Simulation summary

Within r²SCAN, Y5Ag (C2/m) is found to have a net magnetic moment of 0.2 μB/atom.

Within r2SCAN with spin–orbit coupling, rhombohedral FrK2Ag3Bi2 (R-3m) is found to have a r2SCAN gap with the coupling of 0.88 eV.

monoclinic In5As3Se3 (Cm) was studied in HSE, where its calculated least direct gap equals 0.99 eV.

Within r²SCAN, monoclinic BaSi2TeO8 (C2/m) is found to have a mean Bader basin volume (Ba) of 25.7 Å³, a mean Bader basin volume (Si) of 2.9 Å³, a mean Bader basin volume (Te) of 7.9 Å³ and a mean Bader basin volume (O) of 16.0 Å³.

antiperovskite Dy3InN was studied in r²SCAN, where its states at the Fermi level equals 0.36 per eV per atom.

tetragonal Ca2Rh3GaGe4 (P-4m2) was studied in r²SCAN, where its colour CIELAB (L*) equals 76, its colour CIELAB (a*) equals 3, its colour CIELAB (b*) equals 3 and its colour CIELAB (C*) equals 4.

monoclinic Ba2Y2Ge4O13 (C2/c) was studied in r²SCAN, where its distance to the next valence band equals 0.00 eV.

Within Boltzmann equation in the hybrid HSE06, trigonal CrHfSbO6 (P-31c) (temperature: 300) (remark: without scattering by spins) is found to have a mean lattice thermal conductivity at 300 K by the Boltzmann equation in HSE06 of 20.05 W/(m K), a lattice thermal conductivity in its worst direction at 300 K by the Boltzmann equation in HSE06 of 19.95 W/(m K) and a ratio of the best direction's lattice thermal conductivity to the worst's at 300 K by the Boltzmann equation in HSE06 of 1.01.

Within GGA-PBEsol, hexagonal VPtGa (P-62m) is found to have a lowest optical phonon at the zone centre (negative if imaginary) of 65.35 cm⁻¹.

Within GGA-PBEsol, orthorhombic HfTi2SiO8 (Cmm2) is found to have a formation energy of -3.1 eV/atom.

Within r2SCAN with HSE06 band edges, the Li interstitial in orthorhombic SbP5O14 (Pnma) (remark: further charges may be stable) is found to have a unpaired electrons (charge +1) of 0.00 and a unpaired electrons (charge 0) of 1.

The (010) surface of Ni2AlP (P21/c) (5.4 Å film) was studied in HISS (remark: doubtful: it includes the strain energy of another functional's geometry), where its surface energy equals 1.6 J/m2.

rhombohedral Sr9Ni7O21 (R-3c) was studied in r2SCAN+U and HSE06, where its strongest infrared line equals 190 cm-1, its strongest infrared line's intensity equals 3218 km/mol, its total infrared intensity equals 20521 km/mol and its highest polar longitudinal frequency equals 693 cm-1.

Within GGA-PBEsol, tetragonal Ti3CuRh2 (P4/mmm) is found to have a lowest optical phonon at the zone centre (negative if imaginary) of 91.74 cm⁻¹.

Within r2SCAN+rVV10, tetragonal MnF2(101) with a 3C-Ag(111) overlayer (remark: this method failed a lab check: work of separation) is found to have a work of separation of 0.618 J/m².

Within r2SCAN with spin–orbit coupling, conduction electrons in monoclinic BaSi2O5 is found to have a Seebeck coefficient at 900 K (doping 1e+18 per cm³) of -541 μV/K, a Seebeck coefficient at 900 K (doping 1e+19 per cm³) of -344 μV/K and a Seebeck coefficient at 900 K (doping 1e+20 per cm³) of -158 μV/K.